Crystal & Space group & System & experiment & Functional & Bulk modulus [GPa] \\
\hline
cubic BAs & F-43m & at 5 GPa & BAs (cubic, F-43m) at ambient pressure: bulk modulus 148 GPa & PBEsol & 159 \\
ordered Ga$_{0.5}$Al$_{0.5}$N & P4/mmm & uniaxial [110] strain of +0.75% & - & PBEsol & 245 \\
B20 RuSi & - & - & - & PBEsol & 231 \\
B2 CaCd & Pm-3m & - & - & r2SCAN & 34 \\
TiAgAl$_2$ & I-4m2 & - & - & PET-OMat-S (machine-learned potential) & 101 \\
V$_9$Ir$_7$ & I4/mmm & - & - & PBE & 257 \\
titanite-type CaAlTaO$_5$ & - & - & - & r2SCAN & 121 \\
ordered Cs$_{0.75}$Na$_{0.25}$I & Pm-3m & - & - & PET-OMAD-S (machine-learned potential) & 11 \\
SrRh6As4 & P-6m2 & - & - & PBE & 165 \\
Ti6IrSb & Pm-3 & - & - & PBE & 138 \\
ThB$_4$ & P4/mbm & - & - & r2SCAN & 204 \\
W$_2$CrB$_5$ & Amm2 & - & - & r2SCAN & 298 \\